Calculated properties

[evGW0@r2SCAN] Al2MgSe4 [I-42m]: calculated smallest valence-to-conduction band gap at the same k-point = 3.910 eV
[DFT-PBEsol] LiSbSe2 [R-3m]: Debye temperature (elastic) = 261.7 K
[DFT (r2SCAN)] Be2Na6O5 [P42/mnm]: m_e* (∥ ab) = 0.42 m0, effective electron mass in the c direction = 0.52 m0
[DFT (r2SCAN)] Sr3Ga3Si [C2/m]: bare intraband plasma frequency ħω_p = 2.59 eV, smallest principal value of unscreened ħω_p = 1.21 eV, lowest bulk plasmon energy = 11.67 eV, solar-weighted absorptance of an optically thick sample = 49 %, visible transmittance T_vis at a film thickness of 10 nm = 28 %, spectral extent of optical hyperbolicity = 0.00 eV
[r2SCAN+rVV10] PuNp2Na3Se6 [C2/m]: formation energy per atom = -1.8 eV/atom
[r2SCAN+rVV10] C8H13N2O5P [Pc]: atomic volume = 9 Å³/atom
[DFT (r2SCAN)] Nb2V4Au3C3 [C2/c]: zz component of the Nb electric-field-gradient tensor in its principal axis system = 4.28 ×10²¹ V/m², EFG asymmetry parameter η at the Nb site = 0.08, Nb quadrupolar coupling magnitude = 33.1 MHz, Nb NQR frequency ν_NQR (highest line) = 5.52 MHz
[DFT (r2SCAN)] NpPbKCl6 [P-31c], recoil-free γ-ray resonance absorption by neptunium-237: isomer shift at Np nuclei (NpAl2 standard) = 30 mm/s
[DFT (r2SCAN)] Be2ZnS3 [Fdd2], Be 1s XPS peak, reference: beryllium, in space group 194: binding energy below the valence band edge = 111.81 eV, binding energy shift ΔE_B = 0.01 eV, ΔBE (initial-state contribution) = -0.85 eV, final-state contribution to the core-level shift = 0.86 eV
[r2SCAN+rVV10 and r2SCAN] Sr3Te2S [P-3m1]: mean polar LO phonon energy = 25 meV
[r2SCAN+rVV10] non-crystalline Si0.32C0.37N0.31 (mass density 2.604 g cm⁻³) (remark: a learned potential made the glass): Young's modulus E = 216.621 GPa, average CN = 3.340, avg. bond length = 1.704 angstrom, formation energy E_f = -0.261 eV/atom, scalar pressure = -3.019 GPa
[DFT-PBEsol] AgPdY2 [Fm-3m], lattice fixed to that of Sc2PdAg: DOS within ~0.2 eV of E_F = 0.745 states/eV per atom, average Fermi velocity = 4.826 10⁵ m/s, arithmetic mean of the Voigt and Reuss shear moduli = 38.31 GPa, E_Hill = 106.9 GPa, C11 = 195.2 GPa, C12 = 156.8 GPa
[DFT (r2SCAN)] Mn12Yb2P7 [P-6]: calculated energy gap = 0.0 eV
[DFT (LDA)] Sn3Si3C4Ge2 [P3m1] (remark: doubtful: it includes the strain energy of another functional's geometry): formation energy per atom = 0.5 eV/atom
[r2SCAN+U] NpU2K3O9 [P-3m1]: hull distance = 15 meV atom⁻¹, ρ = 6.79 g cm⁻³
[r2SCAN+SOC] CuAgS [Cmcm] (remark: The undoped crystal's own electrons and holes change the coefficient by 10 μV/K or more up to 10¹⁹ per cm³ at 600 K and up to 10²⁰ at 900 K, and the second set's often at heavier doping and lower temperature too. Those values, of which some even have their sign reversed, hang on the gap, and on giving electrons and holes the same relaxation time. r2SCAN usually makes a gap too narrow. HSE06 gives these bands a gap of 1.03 eV): σ/τ at zero doping and T = 300 K = 0.00087 ×10¹⁸ per Ω m s, σ/τ at zero doping and T = 600 K = 0.14 ×10¹⁸ per Ω m s, σ/τ at zero doping and T = 900 K = 1.0 ×10¹⁸ per Ω m s
[r2SCAN+D4] Nb2SbS10 [P21212]: ρ = 2.88 g cm⁻³, energy above the convex hull of competing phases = 80 meV atom⁻¹
[DFT (r2SCAN)] RuPtSbTe3 (001) surface [P21], slab: large: OH adsorption energy using the regularized-restored SCAN (r²SCAN) functional = 0.59 eV, OOH adsorption energy using the regularized-restored SCAN (r²SCAN) functional = 3.68 eV, r2SCAN adsorption energy difference (OH minus OOH) = -3.09 eV
[r2SCAN+rVV10] ScYH2Cl4 [P-6m2]: formation energy per atom = -2.0 eV/atom
[r2SCAN+rVV10] SnScAgTe3 [P21/m], recoil-free γ-ray resonance absorption by tin-119: isomer shift at Sn nuclei (CaSnO3 or SnO2 standard) = 3.75 mm/s, tin quadrupole splitting Δ = 0.50 mm/s, zz component of the Sn electric-field-gradient tensor in its principal axis system = -5.94 ×10²¹ V/m², EFG asymmetry parameter η at the Sn site = 0.29
[DFT-PBEsol] Ga2Se3 [Pbcn]: ρ = 6.054 g cm⁻³, average nearest-neighbour interatomic distance = 2.534 angstrom, unit-cell parameter a = 9.547 angstrom, cell parameter along the b axis = 6.471 angstrom, unit cell dimension c = 6.684 angstrom, mean bond length between the Se site and its 4 nearest neighbours = 2.608 angstrom
[hybrid DFT (HSE06)] La3BiO6 [P21/c]: calculated energy gap = 3.5 eV
[DFT (r2SCAN)] Sr2Ni3IrSn4 [P-4m2]: total spin moment (SOC included) = 0.51 μB per formula unit
[DFT (r2SCAN)] Al8BiAs7 [F-43m]: ρ = 4.12 g cm⁻³, energy above the convex hull of competing phases = 36 meV atom⁻¹, cohesive energy = 3.71 eV/atom